DFT results

Calculations on Ga2NP [No. 156] with PBE+D4 yield a unit-cell volume of 62.63 Å³, a number of formula units Z of 1 and a volume per atom of 15.66 Å³. Calculations on diaspore (AlO(OH)) [Pnma] with GGA-PBE yield a volume of the conventional unit cell (16 atoms) of 121.4 Å³. With GGA-PBEsol, we obtain for MgGeN2 (magnesium germanium nitride) [No. 156] a volume of the conventional unit cell of 47.89 Å³ and a number of formula units Z of 1. Calculations on CaZn2N2 [P-3m1] with r²SCAN+rVV10 yield a volume of the unit cell (5 atoms) of 60.65 Å³. With SevenNet-0 (machine-learned potential), we obtain for rock-salt AgF [Fm-3m] a volume of the conventional unit cell (Z = 4) of 126.7 Å³. With r²SCAN+rVV10, we obtain for K3SrF5 [Cmc21] a unit cell volume of 602.6 Å³ and a number of atoms in the cell of 36. With MACE-MPA-0 (machine-learned potential), we obtain for cubic perovskite rubidium magnesium trifluoride a volume of the unit cell of 70.03 Å³ and a number of formula units Z of 1. With SevenNet-l3i5 (machine-learned potential), we obtain for YEu4Ba [No. 123] a unit cell volume of 263.4 Å³ and a number of formula units Z of 1. With r²SCAN, we obtain for CuAlTe2 (copper aluminium ditelluride) [No. 115] a volume of the conventional unit cell (4 atoms) of 109.5 Å³ and a volume per atom of 27.37 Å³. With r²SCAN+rVV10, we obtain for Cu2MgSnSSe3 [Cm] a volume of the conventional unit cell of 364.9 Å³, a number of formula units Z of 2 and a volume per atom of 22.81 Å³. Calculations on Ta3Si4 [No. 139] with MACE-MPA-0 (machine-learned potential) yield a unit cell volume (14 atoms) of 213.5 Å³. With GGA-PBE, we obtain for W5TaN6 [No. 187] a volume of the unit cell (12 atoms) of 125.0 Å³ and a volume per atom of 10.42 Å³. Calculations on ZnPtNb [No. 187] with LDA yield a unit-cell volume (Z = 1) of 44.21 Å³ and a volume per atom of 14.74 Å³. With SevenNet-l3i5 (machine-learned potential), we obtain for GePbCSn [No. 156] a volume of the conventional unit cell of 91.21 Å³ and a number of atoms in the cell of 4. Calculations on SnAgPd2 [No. 123] with LDA yield a cell volume (4 atoms) of 64.04 Å³ and a volume per atom of 16.01 Å³. Calculations on K2S2O7 [C2] with r²SCAN yield a conventional cell volume (Z = 2) of 363.4 Å³. With LDA, we obtain for Cu4ZrS4 [I-42m] a conventional cell volume (18 atoms) of 313.0 Å³. Calculations on Co3Mn [No. 12] with PET-OMat-S (machine-learned potential) yield a unit cell volume (Z = 2) of 87.32 Å³. With r²SCAN+rVV10, we obtain for SnAgRb3O5 [No. 2] a unit cell volume (Z = 2) of 395.0 Å³ and a volume per atom of 19.75 Å³. Calculations on NbAlPbLaO6 [No. 129] with GGA-PBE yield a conventional cell volume of 249.4 Å³, a number of formula units Z of 2 and a volume per atom of 12.47 Å³. With r²SCAN, we obtain for LaZnGa4 [Cmcm] a cell volume (24 atoms) of 472.6 Å³ and a volume per atom of 19.69 Å³. With GGA-PBE, we obtain for GaIn3O6 [Cm] a cell volume V (20 atoms) of 265.5 Å³ and a volume per atom of 13.27 Å³. Calculations on Sr2PbO4 [Cmce] with HSE yield a volume of the unit cell (Z = 4) of 448.3 Å³. With r²SCAN, we obtain for AuCu2CoReGe [No. 157] a conventional cell volume of 994.3 Å³, a number of atoms in the cell of 72 and a volume per atom of 13.81 Å³.